DFT results

formula & space group & theory & result \\
\hline
BaAu4As2 & C2/m & r2SCAN+rVV10 & unit cell volume 335.2 Å³; number of atoms in the cell 14; volume per atom 23.94 Å³ \\
ZrIr8 & I4/mmm & DFT (PBEsol) & unit cell volume 263.9 Å³; number of formula units Z 2 \\
MgCrTe2 & P-3m1, trigonal & r2SCAN meta-GGA & unit cell volume (4 atoms) 100.0 Å³; volume per atom 25.01 Å³ \\
ordered CdS0.75Se0.25 & I4/mmm, tetragonal & HISS & unit cell volume (16 atoms) 331.6 Å³ \\
Sn3IrF3 & R-3c, rhombohedral & r2SCAN+rVV10 & unit cell volume (hexagonal axes) 790.0 Å³; number of atoms in the cell 42 \\
delta-GaSe & P63mc & rev-vdW-DF2 & unit cell volume (Z = 8) 399.3 Å³ \\
Zr2InC & R3m & HSE06 hybrid DFT & unit cell volume (hexagonal axes) 218.9 Å³; number of atoms in the cell 12 \\
BaSr3Ti4O12 & P4/mmm, tetragonal & r2SCAN meta-GGA & unit cell volume 242.6 Å³; number of formula units Z 1; volume per atom 12.13 Å³ \\
Mg3Pt4Al & I4/mmm & DFT (PBEsol) & unit cell volume 240.1 Å³; number of formula units Z 2 \\
RuAl2 & I4/mmm, tetragonal & PET-OMAD-S (machine-learned potential) & unit cell volume 81.99 Å³; number of formula units Z 2 \\
Cs8Cu7Cl16 & Immm, orthorhombic & r2SCAN meta-GGA & unit cell volume 2117 Å³; number of formula units Z 2 \\
Cu2HgZrS2Te2 & C2, monoclinic & PET-OMat-S (machine-learned potential) & unit cell volume (16 atoms) 414.0 Å³ \\
Al2SnSe & I-42d, tetragonal & HSE06 hybrid DFT & unit cell volume (16 atoms) 429.6 Å³; volume per atom 26.85 Å³ \\
SrAl2HfO6 & I-42m, tetragonal & r2SCAN meta-GGA & unit cell volume (20 atoms) 201.6 Å³ \\
zinc-blende CdTe & F-43m, cubic & AM05 & unit cell volume (Z = 4) 277.3 Å³; volume per atom 34.66 Å³ \\
La2RhIr3Ga4 & P-4m2, tetragonal & r2SCAN meta-GGA & unit cell volume (10 atoms) 189.1 Å³ \\
HfAu3 & R-3m, rhombohedral & MACE-MPA-0 (machine-learned potential) & unit cell volume (hexagonal axes, Z = 3) 224.0 Å³; volume per atom 18.67 Å³ \\
Ir2Ga3 & P-3m1, trigonal & vdW-DF-C09 & unit cell volume 79.79 Å³; number of atoms in the cell 5 \\
In4GaAs2N3 & C2/m, monoclinic & r2SCAN meta-GGA & unit cell volume (Z = 2) 332.2 Å³ \\
Zr2Ta2WC5 & C2/m, monoclinic & r2SCAN meta-GGA & unit cell volume 232.4 Å³; number of formula units Z 2 \\
Nb2Ni3P4 & Pnma, orthorhombic & r2SCAN+rVV10 & unit cell volume 502.9 Å³; number of atoms in the cell 36; volume per atom 13.97 Å³ \\
Re2MoS5Te & Cm & rVV10 & unit cell volume 354.7 Å³; number of atoms in the cell 18; volume per atom 19.71 Å³ \\
Ag2InAlSe4 & I-4, tetragonal & r2SCAN meta-GGA & unit cell volume 420.8 Å³; number of formula units Z 2; volume per atom 26.30 Å³ \\
Cu5(SeO3)4Cl2 & P21/c, monoclinic & r2SCAN+U & unit cell volume 688.6 Å³; number of atoms in the cell 46 \\
TiTe3O8 & Ia-3 & r2SCAN meta-GGA & unit cell volume 1354 Å³; number of atoms in the cell 96 \\
Ba2NbTiO6 & P4/mmm & DFT (PBEsol) & unit cell volume (Z = 1) 131.1 Å³; volume per atom 13.11 Å³ \\
fluorite CdF2 & - & MACE-MPA-0 (a learned potential that was trained on PBE), at its own relaxed structure and not DFT's & unit cell volume 165.7 Å³; number of atoms in the cell 12 \\
Y2AsTe & R-3m, rhombohedral & DFT (PBEsol) & unit cell volume (hexagonal axes) 311.1 Å³; number of atoms in the cell 12; volume per atom 25.92 Å³ \\
Tl5S2I & I4/mcm, tetragonal & r2SCAN+rVV10 & unit cell volume 976.6 Å³; number of atoms in the cell 32 \\
TiNiSi & C2/m & r2SCAN+rVV10 & unit cell volume (12 atoms) 156.5 Å³ \\
NbMoNi6 & P-6m2, hexagonal & r2SCAN meta-GGA & unit cell volume (Z = 1) 94.32 Å³ \\
Zr2HfO6 & Immm, orthorhombic & DFT (PBE) & unit cell volume (18 atoms) 201.4 Å³; volume per atom 11.19 Å³ \\